Li2ZrTeO6 in R3 by derived from a switching path (energies and Berry phases in r²SCAN) -> ratio of the ideal switching field to the depolarizing field P/ε0 2.34 %, ratio of the polar well depth to the switching barrier 48 %
NbOBr2 in C2 by derived from a switching path (energies and Berry phases in r²SCAN+rVV10) -> ratio of the ideal switching field to the depolarizing field P/ε0 0.47 %, ratio of the polar well depth to the switching barrier 100 %